## hexagonal AgCuAl2O4 in P-6m2, electrons
r²SCAN+SOC results
remark: The undoped crystal's own electrons and holes change the coefficient by 10 μV/K or more up to 10¹⁸ per cm³ at 900 K, and the second set's often at heavier doping and lower temperature too. Those values hang on the gap, and on giving electrons and holes the same relaxation time. r2SCAN usually makes a gap too narrow. HSE06 gives these bands a gap of 2.34 eV
thermoelectric power at 300 K and a carrier density of 1e+18 cm⁻³: -489 μV K⁻¹
thermoelectric power at 300 K and a carrier density of 1e+19 cm⁻³: -294 μV K⁻¹
thermoelectric power at 300 K and a carrier density of 1e+20 cm⁻³: -121 μV K⁻¹
thermoelectric power at 300 K and a carrier density of 1e+21 cm⁻³: -22 μV K⁻¹

## trigonal HgSnSe in P3m1
r²SCAN+rVV10 results
tin electric field gradient (V_zz): -4.75 ×10²¹ V/m²
EFG asymmetry (Sn): 0.00
selenium electric field gradient (V_zz): -7.86 ×10²¹ V/m²
EFG asymmetry (Se): 0.00

## hcp Al in P63/mmc, dilute Si solute
DFT-r2SCAN results
remark: it replaces Al
ΔH_sol (elemental solute reference): 0.58 eV
change in volume on solute incorporation: -2.5 Å³ per solute atom
binding energy E_b of the most strongly bound adjacent solute–vacancy pair: 0.05 eV

## Ca3TiO5 in C2/m
DFT-r2SCAN results
magnetic moment: 0.0 Bohr magnetons per atom